First-principles data

1. YKP4O12 (No. 15): r2SCAN meta-GGA principal component of the electric field gradient at the potassium site -1.43 ×10²¹ V/m², EFG asymmetry (K) 0.34, magnitude of e²qQ/h at the K site 2.08 MHz, highest zero-field quadrupole resonance frequency of the K nuclei 1.06 MHz, principal component of the electric field gradient at the yttrium site -1.62 ×10²¹ V/m², EFG asymmetry (Y) 0.95
2. KBaHg4 (Imm2): r2SCAN meta-GGA principal component of the electric field gradient at the potassium site 0.94 ×10²¹ V/m², EFG asymmetry (K) 0.16, magnitude of e²qQ/h at the K site 1.36 MHz, highest zero-field quadrupole resonance frequency of the K nuclei 0.685 MHz, principal component of the electric field gradient at the barium site -4.66 ×10²¹ V/m², EFG asymmetry (Ba) 0.81
3. RbAuCl2 (R-3m): r2SCAN+rVV10 principal component of the electric field gradient at the rubidium site 3.44 ×10²¹ V/m², EFG asymmetry (Rb) 0.00, magnitude of e²qQ/h at the Rb site 11.1 MHz, highest zero-field quadrupole resonance frequency of the Rb nuclei 5.56 MHz, principal component of the electric field gradient at the chlorine site 17.0 ×10²¹ V/m², EFG asymmetry (Cl) 0.00
4. LaYSbO2 (I4mm): r2SCAN meta-GGA principal component of the electric field gradient at the antimony site -36.2 ×10²¹ V/m², EFG asymmetry (Sb) 0.00, magnitude of e²qQ/h at the Sb site 476 MHz, highest zero-field quadrupole resonance frequency of the Sb nuclei 143 MHz, principal component of the electric field gradient at the oxygen site -1.28 ×10²¹ V/m², EFG asymmetry (O) 0.41
5. SrY4Se5 (C2/m): r2SCAN+rVV10 principal component of the electric field gradient at the strontium site 0.83 ×10²¹ V/m², EFG asymmetry (Sr) 0.20, magnitude of e²qQ/h at the Sr site 6.10 MHz, highest zero-field quadrupole resonance frequency of the Sr nuclei 1.01 MHz
6. Sc4AgInGa2 (R-3m): r2SCAN meta-GGA principal component of the electric field gradient at the silver site 0.97 ×10²¹ V/m², EFG asymmetry (Ag) 0.00, principal component of the electric field gradient at the indium site -0.78 ×10²¹ V/m², EFG asymmetry (In) 0.00, magnitude of e²qQ/h at the In site 14.5 MHz, highest zero-field quadrupole resonance frequency of the In nuclei 2.42 MHz
7. ZnPt9Mn2 (No. 123): r2SCAN meta-GGA principal component of the electric field gradient at the zinc site 0.13 ×10²¹ V/m², EFG asymmetry (Zn) 0.00, magnitude of e²qQ/h at the Zn site 0.391 MHz, highest zero-field quadrupole resonance frequency of the Zn nuclei 0.117 MHz
8. NiKRbH6 (No. 156): r2SCAN+rVV10 principal component of the electric field gradient at the rubidium site 2.75 ×10²¹ V/m², EFG asymmetry (Rb) 0.00, magnitude of e²qQ/h at the Rb site 8.87 MHz, highest zero-field quadrupole resonance frequency of the Rb nuclei 4.44 MHz, principal component of the electric field gradient at the potassium site 2.69 ×10²¹ V/m², EFG asymmetry (K) 0.00
9. Zn4Pd3MgSr2 (No. 115): r2SCAN meta-GGA principal component of the electric field gradient at the strontium site 2.53 ×10²¹ V/m², EFG asymmetry (Sr) 0.21, magnitude of e²qQ/h at the Sr site 18.6 MHz, highest zero-field quadrupole resonance frequency of the Sr nuclei 3.09 MHz, principal component of the electric field gradient at the magnesium site 0.23 ×10²¹ V/m², EFG asymmetry (Mg) 0.00
10. orthorhombic MnHoO3: r2SCAN+U principal component of the electric field gradient at the manganese site -1.02 ×10²¹ V/m², EFG asymmetry (Mn) 0.48, magnitude of e²qQ/h at the Mn site 8.14 MHz, highest zero-field quadrupole resonance frequency of the Mn nuclei 2.34 MHz
11. CuBiSe2 (No. 62): r2SCAN+rVV10 principal component of the electric field gradient at the bismuth site -31.7 ×10²¹ V/m², EFG asymmetry (Bi) 0.26, magnitude of e²qQ/h at the Bi site 324 MHz, highest zero-field quadrupole resonance frequency of the Bi nuclei 53.7 MHz, principal component of the electric field gradient at the copper site -0.33 ×10²¹ V/m², EFG asymmetry (Cu) 0.30
12. Rb2TiSe3 (P-1): r2SCAN+rVV10 principal component of the electric field gradient at the titanium site 4.66 ×10²¹ V/m², EFG asymmetry (Ti) 0.33, magnitude of e²qQ/h at the Ti site 27.8 MHz, highest zero-field quadrupole resonance frequency of the Ti nuclei 5.90 MHz
13. FeNaAs (No. 129): r2SCAN meta-GGA principal component of the electric field gradient at the arsenic site -1.54 ×10²¹ V/m², EFG asymmetry (As) 0.23, magnitude of e²qQ/h at the As site 11.6 MHz, highest zero-field quadrupole resonance frequency of the As nuclei 5.86 MHz
14. CuK2Rb3Sb2 (No. 166): r2SCAN+rVV10 principal component of the electric field gradient at the potassium site 0.98 ×10²¹ V/m², EFG asymmetry (K) 0.00, magnitude of e²qQ/h at the K site 1.43 MHz, highest zero-field quadrupole resonance frequency of the K nuclei 0.717 MHz, principal component of the electric field gradient at the copper site -8.79 ×10²¹ V/m², EFG asymmetry (Cu) 0.00
15. Ag2La6O (No. 14): r2SCAN meta-GGA principal component of the electric field gradient at the silver site 10.3 ×10²¹ V/m², EFG asymmetry (Ag) 0.26, principal component of the electric field gradient at the oxygen site 1.10 ×10²¹ V/m², EFG asymmetry (O) 0.88, magnitude of e²qQ/h at the O site 0.683 MHz, highest zero-field quadrupole resonance frequency of the O nuclei 0.184 MHz
16. SnCaBa (No. 189): r2SCAN meta-GGA principal component of the electric field gradient at the barium site 11.9 ×10²¹ V/m², EFG asymmetry (Ba) 0.14, magnitude of e²qQ/h at the Ba site 68.1 MHz, highest zero-field quadrupole resonance frequency of the Ba nuclei 34.2 MHz, principal component of the electric field gradient at the calcium site 1.30 ×10²¹ V/m², EFG asymmetry (Ca) 0.02